At the DFT-HSE06 level, a neutral missing Cd atom (v_Cd) (site 1 of 3) in HgCd5Te6 (R3) (simulation box of 24 atoms) (remark: doubtful: a hybrid seldom loses a moment, so this one has probably kept a false state from its start) shows a computed largest gap near EF of 1.054 eV, a computed highest occupied to lowest unoccupied eigenvalue gap of 0.000 eV, a total magnetic moment per cell of 0.000 Bohr magnetons and a highest spin magnetic moment among all atomic sites of 0.006 Bohr magnetons.
According to rVV10, Pb substituting for Sb (site 2 of 3) in ScSb3Se3Te3 (Cm) (1 in 9) has a computed largest gap near EF of 0.269 eV and a computed highest occupied to lowest unoccupied eigenvalue gap of 0.000 eV.
At the DFT-HSE06 level, a neutral missing O atom (v_O) (site 1 of 2) in HfIn2MgO6 (R3) (simulation box of 40 atoms) shows a computed largest gap near EF of 2.959 eV and a computed highest occupied to lowest unoccupied eigenvalue gap of 2.959 eV.
According to mBJ, Sr2Bi2O2S3 (C2/m) has a computed largest gap near EF of 2.214 eV and a computed highest occupied to lowest unoccupied eigenvalue gap of 2.214 eV.
According to r2SCAN+SOC, wurtzite-stannite HgCu2GeS4 has a computed largest gap near EF of 0.363 eV and a computed highest occupied to lowest unoccupied eigenvalue gap of 0.363 eV. In the lab, it shows a band gap of 1.6 eV (high-temperature orthorhombic).
At the DD-RSH-CAM level, ordered In0.5Ga0.5S0.375Se0.625 (P3m1) shows a computed largest gap near EF of 1.749 eV and a computed highest occupied to lowest unoccupied eigenvalue gap of 1.749 eV.
At the DFT-HSE06 level, an Al atom occupying a B lattice site (Al_B) (site 1 of 2) in β-tin(II) tetraborate (1 out of 16) shows a computed largest gap near EF of 4.783 eV and a computed highest occupied to lowest unoccupied eigenvalue gap of 4.783 eV.
At the DFT-HSE06 level, In substituting for Ga (site 1 of 5) in Ga5AlAs4Sb2 (P3m1) (1 in 20) shows a computed largest gap near EF of 0.367 eV and a computed highest occupied to lowest unoccupied eigenvalue gap of 0.367 eV.